First-principles data

PBEsol predicts that rhombohedral Cl6CsTa in R-3 has a unit cell volume (hexagonal axes, Z = 3) of 761.7 Å³.
r2SCAN+rVV10 predicts that monoclinic Br6CsNb in C2/c has a unit cell volume (32 atoms) of 1038 Å³.
r2SCAN+rVV10 predicts that rhombohedral In2S5Zn2 in R3m has a unit cell volume (hexagonal axes) of 588.3 Å³, a number of atoms in the cell of 27 and a volume per atom of 21.79 Å³.
BLYP gives trigonal BrCaO6Rh in P312 a unit cell volume of 120.3 Å³ and a number of atoms in the cell of 9.
PBEsol gives tetragonal AsO4Ta in P-4m2 a unit cell volume of 64.87 Å³, a number of formula units Z of 1 and a volume per atom of 10.81 Å³.
r2SCAN+U predicts that triclinic O3V2 in P1 has a unit cell volume (15 atoms) of 144.9 Å³ and a volume per atom of 9.660 Å³.
r2SCAN+D4 predicts that LuBiO3 in R3c has a unit cell volume (hexagonal axes) of 450.9 Å³ and a number of formula units Z of 6.
LDA predicts that L12 Pd3Ti has a unit cell volume of 56.26 Å³ and a number of atoms in the cell of 4.
r2SCAN+rVV10 predicts that RbSiF5 in C2 has a unit cell volume (Z = 4) of 502.0 Å³.
r2SCAN+D3(BJ) predicts that V6MoW3 in Amm2 has a unit cell volume of 279.0 Å³, a number of formula units Z of 2 and a volume per atom of 13.95 Å³.
LDA gives tetragonal BaPdRuSi2 in I-4m2 a unit cell volume (Z = 2) of 195.4 Å³.
AM05 gives hexagonal PVZr in P-62m a unit cell volume of 134.3 Å³ and a number of formula units Z of 3.
r2SCAN predicts that orthorhombic CoCuGe4Y2 in Amm2 has a unit cell volume (Z = 2) of 286.7 Å³ and a volume per atom of 17.92 Å³.
r2SCAN predicts that tetragonal AgBiF4 in P4/mmm has a unit cell volume of 91.08 Å³ and a number of atoms in the cell of 6.
r2SCAN gives trigonal C3Sb2Ta4 in P-3m1 a unit cell volume of 144.2 Å³ and a number of atoms in the cell of 9.
r2SCAN gives K2(NO2)(NO3) in Pmc21 a unit cell volume of 305.8 Å³ and a number of atoms in the cell of 18.
revTPSS gives cubic FeGaRhV in F-43m a unit cell volume (16 atoms) of 201.8 Å³ and a volume per atom of 12.61 Å³.
r2SCAN predicts that hexagonal PaTiU in P-6m2 has a unit cell volume (6 atoms) of 121.4 Å³.
r2SCAN predicts that rhombohedral B2Li2Zn in R-3m has a unit cell volume (hexagonal axes) of 179.1 Å³ and a number of formula units Z of 3.
r2SCAN+rVV10 predicts that hexagonal CHf5Sb3 in P6_3/mcm has a unit cell volume (Z = 2) of 342.5 Å³.
rigid-ion Morse (force field) gives cubic BaO6SrZr2 in Fm-3m a unit cell volume of 583.4 Å³ and a number of formula units Z of 4.
SevenNet-l3i5 (machine-learned potential) gives orthorhombic GeO2Zn in Cmc2_1 a unit cell volume of 195.5 Å³ and a number of formula units Z of 4.
r2SCAN predicts that orthorhombic PtSi2 in Pnnm has a unit cell volume (6 atoms) of 95.94 Å³.
PBEsol predicts that ScYN2 in P4/nmm has a unit cell volume of 102.8 Å³ and a number of atoms in the cell of 8.
r2SCAN+rVV10 predicts that tetragonal GaGeMn6 in P4/mmm has a unit cell volume of 104.9 Å³, a number of formula units Z of 1 and a volume per atom of 13.11 Å³.
PBE predicts that rhombohedral C2HfSi in R3m has a unit cell volume (hexagonal axes) of 160.5 Å³, a number of atoms in the cell of 12 and a volume per atom of 13.38 Å³.
r2SCAN+U+rVV10 gives chalcophanite (ZnMn3O7·3H2O) a unit cell volume (hexagonal axes) of 1001 Å³ and a number of atoms in the cell of 120.
HISS+SOC gives LiMgSc2Pt2 in P-1 a unit cell volume (6 atoms) of 106.3 Å³.
SevenNet-l3i5 (machine-learned potential) predicts that Si2GeSn in P3m1 has a unit cell volume (4 atoms) of 99.92 Å³.
TPSS predicts that tetragonal Pd5Pt3Si4 in I-42m has a unit cell volume of 369.6 Å³, a number of formula units Z of 2 and a volume per atom of 15.40 Å³.
LDA predicts that hexagonal AgAsSr in P6_3/mmc has a unit cell volume (Z = 2) of 139.2 Å³ and a volume per atom of 23.21 Å³.
MACE-MPA-0 (machine-learned potential) gives Cu2SnSe2Te in Imm2 a unit cell volume (12 atoms) of 309.4 Å³.